Simulation summary

compound  space group  case  theory  highest power factor over relaxation time (300 K) [×10¹⁰ W/(m K² s)]  highest power factor over relaxation time (600 K) [×10¹⁰ W/(m K² s)]  highest power factor over relaxation time (900 K) [×10¹⁰ W/(m K² s)]
K2Na4Be2O5  P42/mnm  n-type carriers  r²SCAN + spin-orbit coupling  2.8  7.7  14